Task: estimate the r2SCAN meta-GGA result for trigonal EuGeO6Ru (P312).
Answer: germanium electric field gradient (V_zz) 1.25 ×10²¹ V/m², asymmetry parameter of the electric field gradient at Ge 0.89, Ge quadrupolar coupling constant C_Q (absolute value) 5.93 MHz, highest ν_NQR(Ge) 0.922 MHz, ruthenium electric field gradient (V_zz) 1.80 ×10²¹ V/m² and asymmetry parameter of the electric field gradient at Ru 0.46